r²SCAN+D4 run on Cu2SiSe3 (space group P31, no. 144) finished: conventional cell volume = 367.7 Å³, number of atoms in the cell = 18
r2SCAN run on NbCoB (space group P-62m, no. 189) finished: unit-cell volume = 98.91 Å³, number of atoms in the cell = 9
PBEsol run on ZrAgAl2 (space group P4/mmm, no. 123) finished: unit cell volume = 69.21 Å³, number of formula units Z = 1, volume per atom = 17.30 Å³
PBE run on Zr2HfCN2 (space group P3m1) finished: volume of the conventional unit cell (6 atoms) = 73.80 Å³
optPBE-vdW run on Pd2CoSn4 (space group C2/m) finished: unit cell volume (Z = 2) = 291.9 Å³
r²SCAN+U run on MnCrO3 (space group P-1) finished: unit-cell volume (Z = 2) = 100.2 Å³, volume per atom = 10.02 Å³
r2SCAN run on beta-calcium tetrahydroborate (space group P42/m, no. 84) finished: volume of the unit cell = 195.4 Å³, number of formula units Z = 2, volume per atom = 8.880 Å³
PET-OMat-S (machine-learned potential) run on zinc aluminate spinel (space group Fd-3m, no. 227) finished: volume of the unit cell (Z = 8) = 547.0 Å³, volume per atom = 9.768 Å³
rVV10 run on BiIn2SbTe6 (space group Cm, no. 8) finished: volume of the unit cell = 677.3 Å³, number of formula units Z = 2, volume per atom = 33.87 Å³
r²SCAN+U run on HfV2O5 (space group R-3m) finished: unit cell volume (hexagonal axes) = 274.3 Å³, number of formula units Z = 3
PBEsol run on Ba2MgF6 (space group I4/mmm) finished: unit-cell volume (Z = 2) = 265.2 Å³
PBEsol run on Hf2Zr2PtCu (space group Pm, no. 6) finished: conventional cell volume = 112.9 Å³, number of formula units Z = 1
PBEsol run on Ga3AlAs4 (space group P-4m2, no. 115) finished: unit cell volume = 182.2 Å³, number of formula units Z = 1
PBEsol+D3(BJ) run on Ba2MgO3 (space group P-3m1, no. 164) finished: cell volume = 98.52 Å³, number of formula units Z = 1
Stillinger-Weber (force field) run on Zn5SSe3Te (space group R3m, no. 160) finished: volume of the unit cell (hexagonal axes) = 705.1 Å³, number of formula units Z = 3
r2SCAN run on Sr4Zr3(CN2)10 (space group P21212, no. 18) finished: unit cell volume = 1211 Å³, number of atoms in the cell = 74, volume per atom = 16.37 Å³
r2SCAN run on CuCNO (space group P63mc, no. 186) finished: cell volume V (8 atoms) = 97.65 Å³, volume per atom = 12.21 Å³
r²SCAN+rVV10 run on Fe4CoSi (space group P4/mmm) finished: unit cell volume (6 atoms) = 67.74 Å³
r2SCAN run on ScMnGe (space group Pnma, no. 62) finished: volume of the unit cell (Z = 4) = 209.0 Å³
r²SCAN+D3(BJ)-ATM run on WSnS4 (space group P-6m2, no. 187) finished: cell volume V = 121.8 Å³, number of formula units Z = 1
r2SCAN run on Sr3In4Ge2 (space group C2/m, no. 12) finished: unit cell volume (Z = 2) = 513.7 Å³
r2SCAN run on CsTlSn2Te6 (space group P1, no. 1) finished: unit cell volume = 445.7 Å³, number of formula units Z = 1
PBEsol run on HfFeNiSi2 (space group Cccm) finished: unit cell volume = 264.0 Å³, number of formula units Z = 4, volume per atom = 13.20 Å³
TM run on CaYSeS (space group R3m, no. 160) finished: unit cell volume (hexagonal axes) = 275.2 Å³, number of formula units Z = 3
RPBE run on stibnite diantimony trisulfide (space group Pnma, no. 62) (remark: it relaxed far from the starting structure) finished: unit cell volume (Z = 4) = 679.2 Å³
PBEsol run on Nb4Rh4Bi3Sb (space group P-43m) finished: unit cell volume = 242.5 Å³, number of formula units Z = 1
PBE+U run on Cs2CuCo3F12 (space group R-3m) finished: unit-cell volume (hexagonal axes, 54 atoms) = 850.5 Å³
r²SCAN+rVV10 run on Zr3Zn5 (space group Cmcm, no. 63) finished: unit cell volume = 551.0 Å³, number of formula units Z = 4
r²SCAN+U run on HgIn2UI6 (space group P1, no. 1) finished: volume of the conventional unit cell = 453.2 Å³, number of atoms in the cell = 10, volume per atom = 45.32 Å³
r²SCAN+rVV10 run on CdHfO3·H2O (space group Amm2, no. 38) finished: cell volume (16 atoms) = 175.7 Å³
WC run on boron monoarsenide (BAs) (space group P63/mmc, no. 194) finished: volume of the conventional unit cell (Z = 2) = 49.27 Å³
PET-OMAD-S+D3(BJ) (machine-learned potential) run on Zn5S2SeTe2 (space group R3m) finished: unit cell volume (hexagonal axes, 30 atoms) = 674.3 Å³